zinc chromium nitride Zn$_{2}$CrN$_{3}$ [Cmc2$_{1}$, orthorhombic] | DFT (r2SCAN) | vibrational free energy at 50 K 68 meV/atom | vibrational free energy at 100 K 67 meV/atom | vibrational free energy at 200 K 58 meV/atom | vibrational free energy at 298 K 42 meV/atom | vibrational free energy at 600 K -44 meV/atom | vibrational free energy at 1000 K -212 meV/atom
caesium carbonate [P2$_{1}$/c, monoclinic] | DFT (r2SCAN) | vibrational free energy at 50 K 73 meV/atom | vibrational free energy at 100 K 67 meV/atom | vibrational free energy at 200 K 45 meV/atom | vibrational free energy at 298 K 15 meV/atom | vibrational free energy at 600 K -113 meV/atom | vibrational free energy at 1000 K -334 meV/atom
tungsten(VI) oxytetrabromide [I4, tetragonal] | r²SCAN+rVV10 | vibrational free energy at 50 K 34 meV/atom | vibrational free energy at 100 K 28 meV/atom | vibrational free energy at 200 K 4 meV/atom | vibrational free energy at 298 K -30 meV/atom | vibrational free energy at 600 K -177 meV/atom | vibrational free energy at 1000 K -429 meV/atom
ZnGa$_{2}$SeS$_{3}$ [P1, triclinic] | DFT (r2SCAN) | vibrational free energy at 50 K 39 meV/atom | vibrational free energy at 100 K 35 meV/atom | vibrational free energy at 200 K 19 meV/atom | vibrational free energy at 298 K -7 meV/atom | vibrational free energy at 600 K -129 meV/atom | vibrational free energy at 1000 K -349 meV/atom
Ba-Ca-Bi compound Ba$_{2}$CaBi$_{2}$ [Cmc2$_{1}$, orthorhombic] | r²SCAN+rVV10 | vibrational free energy at 50 K 14 meV/atom | vibrational free energy at 100 K 4 meV/atom | vibrational free energy at 200 K -31 meV/atom | vibrational free energy at 298 K -77 meV/atom | vibrational free energy at 600 K -266 meV/atom | vibrational free energy at 1000 K -575 meV/atom
palladium telluride Pd$_{13}$Te$_{3}$ [Fd$\bar{3}$m, cubic] | DFT (r2SCAN) | vibrational free energy at 50 K 20 meV/atom | vibrational free energy at 100 K 13 meV/atom | vibrational free energy at 200 K -14 meV/atom | vibrational free energy at 298 K -53 meV/atom | vibrational free energy at 600 K -217 meV/atom | vibrational free energy at 1000 K -494 meV/atom
NaLi$_{2}$AsO$_{4}$ [Pmn2$_{1}$, orthorhombic] | DFT (r2SCAN) | vibrational free energy at 50 K 74 meV/atom | vibrational free energy at 100 K 73 meV/atom | vibrational free energy at 200 K 65 meV/atom | vibrational free energy at 298 K 50 meV/atom | vibrational free energy at 600 K -29 meV/atom | vibrational free energy at 1000 K -189 meV/atom
Al2SeS2 [I41md] | r²SCAN+rVV10 | vibrational free energy at 50 K 49 meV/atom | vibrational free energy at 100 K 46 meV/atom | vibrational free energy at 200 K 31 meV/atom | vibrational free energy at 298 K 8 meV/atom | vibrational free energy at 600 K -102 meV/atom | vibrational free energy at 1000 K -305 meV/atom